Simulation summary

At the r²SCAN level, PtNiMg2Ca8 (Imm2, no. 44) shows a unit cell volume of 1482 Å³, a number of formula units Z of 4 and a volume per atom of 30.87 Å³.

At the r²SCAN level, CuRu3Ta2Ti2 (R3m, no. 160) shows a unit cell volume (hexagonal axes, Z = 3) of 360.3 Å³.